Calculated properties

| Formula | Symmetry | Case | Theory | Remark | Result |
|---|---|---|---|---|---|
| LaVN2 (10-10) | P3121, trigonal | 11.2 Å film | HSE06 hybrid DFT | - | computed bandgap energy 0.00 eV |
| Mg3Y3AuSi2 | P-62m | - | PET-OMat-S (machine-learned potential) | - | elastic stiffness constant C44 62.66 GPa; Hill-averaged Poisson ratio 0.227; longitudinal wave velocity of the polycrystalline aggregate 5.275 km/s; vt (polycrystal) 3.137 km/s; θD^el 370.2 K |
| Nb6IrSb | Pm-3, cubic | - | r2SCAN meta-GGA | - | average Bader volume of Nb 15.8 Å3; average Bader volume of Ir 23.9 Å3; average Bader volume of Sb 23.0 Å3 |
| Pb2Ti3O8 | C2/m | - | r2SCAN meta-GGA | - | high-frequency dielectric constant 5.59; lowest Γ-point optical vibrational wavenumber 71 cm⁻¹; highest zone-centre phonon wavenumber with the longitudinal-optical (LO) correction 711 cm⁻¹; frequency of the softest polar mode 82 cm⁻¹; Δn(0) 5.22 |
| HfTi3As4 | P3m1 | - | r2SCAN meta-GGA | - | average partial charge on hafnium by Bader partitioning 1.69 e; average partial charge on titanium by Bader partitioning 1.45 e; average partial charge on arsenic by Bader partitioning -1.51 e |
| YTiIr2Al | I-4m2, tetragonal | - | r2SCAN meta-GGA | - | shortest Ir–Al bond length 2.53 Å; shortest Ti–Ir bond length 2.53 Å; shortest Y–Ir bond length 3.13 Å |
| WMo2S6 | P3m1, trigonal | - | r2SCAN+rVV10 | - | formation energy relative to the convex hull 8 meV/atom; cohesive energy (E_coh) 5.28 eV/atom; crystallographic density Dx 5.62 g/cm^3; DFT+SOC formation energy -0.949 eV/atom |
| AlSe | Pnnm, orthorhombic | - | DFT (PBEsol) | - | crystallographic density Dx 3.362 g/cm^3; ⟨dNN⟩ 2.439 Å; a-axis lattice constant 5.755 Å; b lattice parameter 9.579 Å; unit-cell edge length c 3.797 Å; average Al-site bond length (4 nearest neighbors) 2.479 Å |
| Hf2GeN | P63/mmc, hexagonal | - | DFT (PBEsol) | - | volume 14.9 Å³/atom |
| SrGa2Si2O8 | P21/c | Sr vacancy, in the growth that favours it most | r2SCAN with HSE06 band edges | further charges may be stable | defect formation energy of the -1 charge state for EF at the valence band edge 6.25 eV; defect formation energy of the -2 charge state for EF at the valence band edge 8.69 eV |
| HgCdZn | Fmmm, orthorhombic | - | G₀W₀@r2SCAN | - | hot-electron lifetime at 2 eV (G0W0) 14.1 fs; G₀W₀ IMFP for 2 eV electrons 18.0 nm; G₀W₀ IMFP for 5 eV electrons 4.0 nm; G0W0 quasiparticle lifetime of holes 2 eV below the Fermi level 11.8 fs; inelastic mean free path (IMFP) of 2 eV holes from G₀W₀ 14.4 nm |
| GaAl2B2Sb5 | R3m, rhombohedral | - | PET-OMat-S (machine-learned potential) | - | Voigt–Reuss–Hill shear modulus 33.41 GPa; E_Hill 84.12 GPa; elastic stiffness constant C11 100.9 GPa; elastic stiffness constant C12 31.95 GPa; elastic stiffness constant C13 33.21 GPa; elastic stiffness constant C33 128.1 GPa |
| scheelite-type ZrGeO4 | - | - | HSE06+BSE | - | Eb^exc of the direct-exciton ground state 0.495 eV; optical gap (lowest bright exciton) 5.452 eV; n(589 nm) with excitonic effects 2.189 |
| Hg2ZnSe3 | P3m1 | I substituting for Se (next to 4 Hg), 1 in 12 | r2SCAN meta-GGA | doubtful | substitutional energy 0.44 eV |
| Ti6Ru7Al16 | Fm-3m, cubic | - | r2SCAN meta-GGA | - | shortest Ru–Al bond length 2.47 Å; shortest Ti–Al bond length 2.78 Å |
| RbCdB3O6 | C2/c, monoclinic | - | r2SCAN meta-GGA | - | ΔEf -2.34 eV/atom |
| Pd8Ga2Bi | C2/m, monoclinic | - | r2SCAN meta-GGA | - | average partial charge on palladium by Bader partitioning -0.25 e; average partial charge on gallium by Bader partitioning 0.69 e; average partial charge on bismuth by Bader partitioning 0.58 e |
| I4/mcm Zr2Ni(110) on C2/c ZnSiO3(100) | - | - | r2SCAN+rVV10 | - | shortest film–substrate distance 2.31 Å; interface dipole barrier 1.18 eV |
| ZrZn5 | Cmmm, orthorhombic | - | HISS | - | volume 16.0 Å³/atom |
| KGdMgS3 | P21/m | - | r2SCAN+rVV10 | - | formation energy relative to the convex hull 110 meV/atom; cohesive energy (E_coh) 4.61 eV/atom; crystallographic density Dx 3.25 g/cm^3 |
| Ba2SnBr | C2/m | - | r2SCAN+rVV10 | - | DOS(EF) (with SOC) 0.08 per eV per atom |
| Hf5Sn3S | P63/mcm, hexagonal | - | r2SCAN meta-GGA | - | number of electrons in occupied 3p states per S atom 4.5; occupied S 3p band center relative to the Fermi level -6.06 eV |
| Ir3PtSi4 | P4/mmm, tetragonal | - | PET-OMAD-S (machine-learned potential) | - | ΔEf -0.37 eV/atom |
| Li4HF3 | Pm-3m, cubic | +1.5% uniaxial strain along [111], other dimensions held | TPSSh | - | computed direct band gap 8.243 eV |